Crystal & Space group & Theory & Plasma energy [eV] & rms electron group velocity at E$_{F}$ [×10⁵ m/s] & Bulk resistivity × electron mean free path [×10⁻¹⁶ Ω m²] & Smallest principal plasma frequency [eV] & Maximum plasma energy ħω_p [eV] & ρ$_{0λ}$ along the best axis [×10⁻¹⁶ Ω m²] \\
\hline
Zr6RuO & P-1 & DFT (r2SCAN) & 2.42 & 3.07 & 27.6 & 2.04 & 2.81 & 20.9 \\
Sn$_{3}$Pd$_{2}$RhYLa$_{2}$ & Amm2 & DFT (r2SCAN) & 2.78 & 4.38 & 28.9 & 2.38 & 3.33 & 19.8 \\